Calculated properties

Crystal & Symmetry & Case & Theory & Remark & Result \\
\hline
monoclinic ZrO2 & P21/c & Sr on Zr's site next to Ta on Zr's site & HSE06 & the host may rearrange around Sr_Zr–Ta_Zr(+1) & net magnetic moment of the defect with charge +1 0 Bohr magnetons \\
zinc-blende GaAs & F-43m & Si on As's site next to a vacancy of As & HSE06 & - & net magnetic moment of the defect with charge +2 0 Bohr magnetons; net magnetic moment of the defect with charge 0 0 Bohr magnetons; net magnetic moment of the defect with charge -2 0 Bohr magnetons \\
rutile SnO$_2$ & P4$_2$/mnm & complex formed by a nitrogen atom occupying an oxygen lattice site and a tantalum atom occupying a tin lattice site & HSE06 & - & net magnetic moment of the defect with charge +1 1 Bohr magnetons; net magnetic moment of the defect with charge 0 0 Bohr magnetons \\
cubic CdTe & - & complex formed by an arsenic atom occupying a tellurium lattice site and an indium atom occupying a cadmium lattice site & HSE06 & - & net magnetic moment of the defect with charge 0 0 Bohr magnetons \\
monoclinic HfO$_2$ & P2$_1$/c & complex formed by a strontium atom occupying a hafnium lattice site and a tungsten atom occupying a hafnium lattice site & HSE06 & - & net magnetic moment of the defect with charge 0 0 Bohr magnetons; net magnetic moment of the defect with charge -1 1 Bohr magnetons; net magnetic moment of the defect with charge -2 2 Bohr magnetons \\
zinc-blende Si$_{0.5}$Ge$_{0.5}$ & - & complex formed by a boron atom occupying a silicon lattice site and a silicon vacancy, modeled as an ordered alloy & HSE06 & B_Si–v_Si(-3) can rearrange into a lower defect; B_Si–v_Si can rearrange into a lower defect; another spin is within 0.1 eV & net magnetic moment of the defect with charge -3 0 Bohr magnetons \\
beta-Ga$_2$O$_3$ & C2/m & interstitial lithium atom & HSE06 & - & net magnetic moment of the defect with charge +1 0 Bohr magnetons \\
wurtzite GaN & P63mc & Al on Ga's site next to Ge on Ga's site & HSE06 & - & net magnetic moment of the defect with charge +1 0 Bohr magnetons \\
ordered Hf$_{0.5}$Zr$_{0.5}$O$_2$ & Pc & complex formed by an aluminum atom occupying a zirconium lattice site and a silicon atom occupying a hafnium lattice site, modeled as an ordered alloy & HSE06 & the host may rearrange around Al_Zr–Si_Hf(+2); another spin is within 0.1 eV & net magnetic moment of the defect with charge +2 3 Bohr magnetons \\
A-type La$_2$O$_3$ & - & nitrogen atom occupying an oxygen lattice site & HSE06 & N_O(+4) may not be converged & net magnetic moment of the defect with charge +4 1 Bohr magnetons \\
cubic Sc$_2$O$_3$ & - & complex formed by a scandium vacancy and an interstitial hydrogen atom & HSE06 & - & net magnetic moment of the defect with charge 0 0 Bohr magnetons; net magnetic moment of the defect with charge -2 0 Bohr magnetons; net magnetic moment of the defect with charge -4 0 Bohr magnetons \\
alpha-Al2O3 & R-3c & Ca on Al's site next to a vacancy of Al & HSE06 & Ca_Al–v_Al can rearrange into a lower defect & net magnetic moment of the defect with charge -2 0 Bohr magnetons; net magnetic moment of the defect with charge -3 1 Bohr magnetons \\
alpha-quartz SiO$_2$ & - & complex formed by a carbon atom occupying a silicon lattice site and a tin atom occupying a silicon lattice site & HSE06 & the host may rearrange around C_Si–Sn_Si(-1) & net magnetic moment of the defect with charge -1 1 Bohr magnetons \\
cubic Y$_2$O$_3$ & - & complex formed by a fluorine atom occupying an oxygen lattice site and a native oxygen interstitial & HSE06 & the host may rearrange around F_O–O_i(+2) & net magnetic moment of the defect with charge +2 1 Bohr magnetons \\
diamond-cubic Ge & - & complex formed by substitutional nitrogen and substitutional nitrogen & HSE06 & - & net magnetic moment of the defect with charge 0 0 Bohr magnetons \\
w-AlN & - & complex formed by a carbon atom occupying a nitrogen lattice site and a lithium atom occupying an aluminum lattice site & HSE06 & C_N–Li_Al(+5) can rearrange into a lower defect; C_N–Li_Al(+5) may not be converged; C_N–Li_Al can rearrange into a lower defect & net magnetic moment of the defect with charge +5 0 Bohr magnetons \\
2H-MoS$_2$ & - & complex formed by a nitrogen atom occupying a sulfur lattice site and a tantalum atom occupying a molybdenum lattice site & HSE06 & - & net magnetic moment of the defect with charge 0 0 Bohr magnetons; net magnetic moment of the defect with charge -1 1 Bohr magnetons; net magnetic moment of the defect with charge -2 0 Bohr magnetons \\
4H-SiC & P63mc & Mg on Si's site next to Mg on Si's site & HSE06 & Mg_Si–Mg_Si can rearrange into a lower defect; another spin is within 0.1 eV & net magnetic moment of the defect with charge +1 5 Bohr magnetons; net magnetic moment of the defect with charge 0 2 Bohr magnetons; net magnetic moment of the defect with charge -1 3 Bohr magnetons; net magnetic moment of the defect with charge -2 2 Bohr magnetons \\
antiferrodistortive SrTiO$_3$ & - & fluorine atom occupying an oxygen lattice site & HSE06 & sensitive to the host's soft mode; the perfect host can distort, which the reference lacks & net magnetic moment of the defect with charge +1 0 Bohr magnetons \\
Si-I & - & complex formed by substitutional arsenic and an interstitial nickel atom & HSE06 & - & net magnetic moment of the defect with charge +1 0 Bohr magnetons \\